Simulation summary

We ran HSE06+D3(BJ) on N substituting for S (4-fold site) in BiSbOS2 (Cmme) (1 in 12) and found that its calculated widest DOS gap near the Fermi level EF is 0.206 eV and its calculated energy gap between occupied and unoccupied states is 0.000 eV.